DFT results

r2SCAN shifted to the HSE06 gap run on Cs3Au2Br (space group Immm) finished: refractive index at 589 nm (along a) = 2.04, refractive index at 589 nm (along b) = 2.05, refractive index at 589 nm (along c) = 2.03